1. Cd$_4$TeS$_3$ in I-42m: r²SCAN+rVV10 total spin moment per formula unit 0.00 μB
2. CrI$_2$O$_7$ in Cmcm: PBE+U (remark: another spin order may be lower) total spin moment 2.0 μB/formula unit
3. K$_2$CoPdF$_6$ in R32: r²SCAN+U total magnetization per formula unit 0.00 μB
4. Y$_3$Cu$_2$ in Cmmm: r²SCAN+rVV10 magnetic moment 0.00 μB per formula unit
5. Co$_4$Cu$_5$ in I4/mmm: GGA-PBEsol (remark: another spin order may be lower) total spin moment per formula unit 6.32 μB
6. Cu$_3$GaS$_4$ in I-42m: r²SCAN net moment per formula unit 0.00 μB
7. SrNi$_2$As$_2$ in I4/mmm: r²SCAN total spin moment 0.00 μB per formula unit
8. CsRbRuO$_4$ in Pnma: r²SCAN (remark: the magnetic order is undecided) total magnetic moment per formula unit 2.00 μB
9. Ba2SrMnS4O2 in I4/mmm: vdW-DF (remark: another spin order may be lower) net magnetisation 1.19 μB per formula unit
10. EuFeCoP$_2$ in I-4m2: GGA-PBEsol (remark: another spin order may be lower) magnetic moment 6.81 μB per formula unit
11. wurtzite AlP: r²SCAN total magnetization per formula unit 0.00 μB
12. WMo2VSe8 in P3m1: r²SCAN+D3(BJ) (remark: another spin order may be lower) magnetic moment per formula unit 0.99 μB
13. La$_5$Pt$_2$Bi in I4/mcm: r²SCAN net magnetic moment 0.62 μB per formula unit
14. TlTe in I4/mcm: r²SCAN net magnetic moment 0.00 μB/formula unit
15. Na$_2$BaUOS$_4$ in Immm: r²SCAN net magnetic moment 0.00 μB per formula unit
16. Re$_4$Fe$_2$PtCo$_3$ in P4mm: vdW-DF-cx (remark: doubtful; another spin order may be lower) total magnetization per formula unit 2.39 μB